Simulation summary

[r²SCAN+rVV10] BiTe2 (space group C2/m, no. 12): theoretical band gap Eg = 0.50 eV
[HSE06] ordered KI0.25Br0.75 (space group Cmmm, no. 65): theoretical band gap Eg = 5.10 eV
[r2SCAN] rutile vanadium(IV) oxide (space group P42/mnm, no. 136): theoretical band gap Eg = 0.00 eV [lab value: VO2 (monoclinic M1, P21/c): band gap = 0.7 eV (approximate, insulating phase below 68 C)]
[r²SCAN+rVV10] Cs2HgTaBr6 (space group Pmmn, no. 59): theoretical band gap Eg = 0.53 eV
[GW (G0W0 from r²SCAN)] Ca2MgAsP (space group Cmc21, no. 36): theoretical band gap Eg = 2.60 eV
[HSE06] Hf2TiZrN4 (space group P2/m): theoretical band gap Eg = 0.00 eV
[LDA] YHf2Al6 (space group P6/mmm): theoretical band gap Eg = 0.00 eV
[GW (G0W0 from r²SCAN)] BeCP2 (space group I-42d, no. 122): theoretical band gap Eg = 1.92 eV
[HSE06] Ti2Fe5SiB2 (space group P4/mbm, no. 127): theoretical band gap Eg = 0.00 eV
[HSE06] V2AuCu (space group P4mm, no. 99): theoretical band gap Eg = 0.00 eV
[HSE06] Li6CrBr8 (space group I4/mmm): theoretical band gap Eg = 2.57 eV
[r2SCAN] CrPuO4(OH)2 (space group P-1, no. 2): theoretical band gap Eg = 0.14 eV